RbV2NS2 in P4/mmm, tetragonal by r²SCAN+rVV10 → unit-cell volume 108.3 Å³, number of atoms in the cell 6, volume per atom 18.05 Å³
BaAl2AgSi in I4mm, tetragonal by WC → cell volume (Z = 2) 217.5 Å³
BiSbSe2Te in P2/m by PET-MAD-S 1.6+D3(BJ) (machine-learned potential) → volume of the unit cell 297.0 Å³, number of formula units Z 2
zinc-blende BP in F-43m by PET-OMAD-S+D3(BJ) (machine-learned potential) → conventional cell volume 90.23 Å³, number of formula units Z 4